Computed values

| crystal | space group | case | theory | electric quadrupole splitting at the gold nucleus [mm/s] |
|---|---|---|---|---|
| BiAu2Ca | Fm-3m, cubic | recoil-free γ-ray resonance absorption by gold-197 | r2SCAN | 0.00 |